formula, space group, functional, result
NaScO2, R-3m, B3LYP, "cell volume V (hexagonal axes, Z = 3) 172.2 Å³"
Na2LiGaI4, I4/mmm, r²SCAN, cell volume V (Z = 2) 526.1 Å³